Calculated properties

Compound, Symmetry, Functional, Vibrational free energy F_vib at T = 50 K [meV/atom], Vibrational free energy F_vib at T = 100 K [meV/atom], Vibrational free energy F_vib at T = 200 K [meV/atom], Vibrational free energy F_vib at T = 298 K [meV/atom], Vibrational free energy F_vib at T = 600 K [meV/atom], Vibrational free energy F_vib at T = 1000 K [meV/atom]
TlHgCl3, Pnma, r2SCAN+rVV10, 17, 8, -25, -69, -249, -548